Computed values

formula & space group & functional & E_above_hull [meV per atom] & cohesion energy [eV/atom] & N(E$_F$) [per eV per atom] & unrenormalised electronic heat capacity coefficient [mJ/(mol K²)] & calculated density [g/cm^3] \\
\hline
BaZnGa$_2$Si (barium zinc gallium silicide) & Imm2, no. 44 & r²SCAN & 28 & 3.17 & 0.20 & 2.35 & 5.74 \\
In$_3$ZrSe$_6$ (indium zirconium selenide) & P2$_1$/m, no. 11 & r2SCAN+rVV10 & 100 & 3.85 & 0.22 & 5.3 & 5.74 \\